First-principles data

DFT (r2SCAN) gives Co4Ca2B4ON [Cmmm] (uniaxial strain ∥ [100]: +2.4%) a V/N of 10 Å3/atom.

DFT (r2SCAN) gives intermetallic Sc6Ni5 [Immm] a wavelength of the reflectance dip of 520 nm and a reflectance at the local minimum of the reflection spectrum of 37 %.